Computed values

- Rb2PrErTe4 in #10: r2SCAN+rVV10 shifted to the HSE06 gap index of refraction at 589 nm for light polarized perpendicular to the ab-plane 2.60, refractive index along the b axis at 589 nm 2.92, real part of the refractive index for E ∥ a at 589 nm 2.92
- TlAmMo2O8 in #126: r2SCAN shifted to the HSE06 gap direct absorption onset at α = 1 μm⁻¹ 3.29 eV, calculated energy difference ΔE (absorption onset minus band gap) 0.16 eV, direct absorption onset at α = 10 μm⁻¹ 4.97 eV, absorption coefficient at 589 nm from direct transitions 0.00 per μm, theoretical maximum power conversion efficiency of a 0.5 μm thick solar cell from direct absorption 1.8 %
- MgMnGe2O6 in #15, 600 K: r2SCAN+U ω at 50% κph accumulation 67 cm-1, ω at 90% κph accumulation 214 cm-1
- Ba3Ni2Sb4 in #12: r2SCAN+rVV10 plasma energy 2.73 eV, root mean square (RMS) electron velocity on the Fermi surface 4.28 ×10⁵ m/s, ρλ 29.5 ×10⁻¹⁶ Ω m², ωp,min 1.10 eV, maximum Drude plasma frequency 3.86 eV, figure of merit ρλ along the optimal transport axis 14.8 ×10⁻¹⁶ Ω m²
- a-(ZnO)0.571(In2O3)0.161(HfO2)0.186(Ga2O3)0.081: r2SCAN+rVV10 (remark: a learned potential made the glass) density d 6.75 g/cm³
- BaTaO3 in #221: rMS-RPBEl calculated bandgap energy 0.00 eV
- magnesium gallium selenide in #111: DFT-PBEsol minimum optical phonon frequency ω_min at the Γ point (imaginary modes negative) 73.34 cm-1
- YMnNi2 in #166: DFT-r2SCAN bare Drude plasma energy 3.31 eV, first (lowest) plasmon energy 13.10 eV, Q_LSP (−ε′/ε″) at 633 nm 0.19, solar-weighted absorptance of an optically thick sample 40 %, luminous transmittance T_lum for a 10 nm thin film 24 %, absorptive part ε2 of the interband dielectric function averaged from 800 to 2500 nm 38
- Ga2GeO5 in #58, (101) surface, O-terminated, with O and GaGe beneath: DFT-r2SCAN perpendicular relaxation of the outermost oxygen atoms away from the slab's central plane 0.08 Å
- AgTe5 in #8: r2SCAN+rVV10 absorptive part ε2 of the interband dielectric function averaged from 800 to 2500 nm 12
- Y4Rh3Ir in #123: DFT-r2SCAN DOS at the Fermi level (SOC included) 0.35 per eV per atom, cohesion energy calculated with SO coupling 5.68 eV atom⁻¹
- BaMgSe2 in #62: r2SCAN+rVV10 phonon free energy at 50 K 25 meV/atom, phonon free energy at 100 K 19 meV/atom, phonon free energy at 200 K -5 meV/atom, phonon free energy at 298 K -40 meV/atom, phonon free energy at 600 K -192 meV/atom, phonon free energy at 1000 K -453 meV/atom